{"compound": "KSr₂Ni₂O₆", "space_group": "P1̄, no. 2", "method": "r²SCAN+U", "unit-cell volume (22 atoms) [Å³]": 284.7}
{"compound": "SrIrF₆", "space_group": "Fm3̄m, no. 225", "method": "r2SCAN", "volume of the conventional unit cell [Å³]": 654.1, "number of formula units Z": 4}
{"compound": "Ag (metallic silver)", "method": "EAM (force field)", "cell volume V (4 atoms) [Å³]": 68.42, "volume per atom [Å³]": 17.10}
{"compound": "Nb₆ON", "space_group": "R3̄, no. 148", "method": "r2SCAN", "volume of the unit cell (hexagonal axes, Z = 3) [Å³]": 357.4, "volume per atom [Å³]": 14.89}
{"compound": "PaNI", "space_group": "R3̄m, no. 166", "method": "r²SCAN+rVV10", "cell volume (hexagonal axes, 18 atoms) [Å³]": 438.1}
{"compound": "Ni₃Pd₆Sn₂Bi", "space_group": "P3m1, no. 156", "method": "r2SCAN", "cell volume V (12 atoms) [Å³]": 185.2}
{"compound": "LuGa₃O₆", "space_group": "Pna2₁, no. 33", "method": "r2SCAN", "unit cell volume (40 atoms) [Å³]": 441.2}
{"compound": "Zr₅Pt", "space_group": "Cmmm, no. 65", "method": "PET-OMat-S (machine-learned potential)", "cell volume (12 atoms) [Å³]": 256.5, "volume per atom [Å³]": 21.37}
{"compound": "Al₂B₂N₃Sb", "space_group": "P6̄m2, no. 187", "method": "rev-vdW-DF2", "volume of the unit cell (8 atoms) [Å³]": 114.0}
{"compound": "CsNaS", "space_group": "P4/nmm, no. 129", "method": "r²SCAN+rVV10", "volume of the unit cell (6 atoms) [Å³]": 176.9}
{"compound": "Mn2Co4AlGe", "space_group": "R-3m", "method": "r2SCAN", "unit cell volume (hexagonal axes, 24 atoms) [Å³]": 273.8}
{"compound": "ZnGaAl₂", "space_group": "P4/mmm, no. 123", "method": "r2SCAN", "conventional cell volume [Å³]": 63.40, "number of atoms in the cell": 4}
{"compound": "AgNi3Al4", "space_group": "P4/mmm", "method": "rVV10", "cell volume V [Å³]": 106.6, "number of atoms in the cell": 8, "volume per atom [Å³]": 13.33}
{"compound": "Mg₄SeTe₃", "space_group": "P4̄m2, no. 115", "method": "PBE", "cell volume [Å³]": 263.8, "number of atoms in the cell": 8, "volume per atom [Å³]": 32.97}
{"compound": "CoAu3", "space_group": "Pm-3m", "method": "SevenNet-0 (machine-learned potential)", "remark": "not the ground state", "unit-cell volume [Å³]": 66.59, "number of atoms in the cell": 4, "volume per atom [Å³]": 16.65}
{"compound": "SiGe", "space_group": "Imm2, no. 44", "method": "GFN1-xTB (tight binding)", "cell volume (8 atoms) [Å³]": 194.3}
{"compound": "SrBiSe₂F", "space_group": "P4/nmm, no. 129", "method": "r²SCAN+rVV10", "volume of the unit cell [Å³]": 248.8, "number of formula units Z": 2}
{"compound": "zeta-Ti₄N₃", "method": "MACE-MPA-0 (machine-learned potential)", "volume of the conventional unit cell (hexagonal axes) [Å³]": 225.6, "number of formula units Z": 3}
{"compound": "GaAsP₂Se₆", "space_group": "P2₁, no. 4", "method": "PET-OMat-S (machine-learned potential)", "unit cell volume (20 atoms) [Å³]": 554.5, "volume per atom [Å³]": 27.72}
{"compound": "NiCoS2", "space_group": "R-3m", "method": "PBEsol", "conventional cell volume (hexagonal axes) [Å³]": 175.5, "number of atoms in the cell": 12, "volume per atom [Å³]": 14.63}
{"compound": "AlBN₂", "space_group": "P4̄m2, no. 115", "method": "PBE+D3(BJ)", "unit cell volume [Å³]": 63.98, "number of formula units Z": 2, "volume per atom [Å³]": 7.997}
{"compound": "ZrPtNi₂Si₄", "space_group": "Pm, no. 6", "method": "PBEsol", "unit cell volume [Å³]": 111.9, "number of atoms in the cell": 8, "volume per atom [Å³]": 13.99}
{"compound": "zinc-blende cadmium(II) selenide", "method": "WC", "unit-cell volume (Z = 4) [Å³]": 226.4}
{"compound": "ScY₂InO₆", "space_group": "R3, no. 146", "method": "r2SCAN", "volume of the unit cell (hexagonal axes) [Å³]": 398.5, "number of atoms in the cell": 30, "volume per atom [Å³]": 13.28}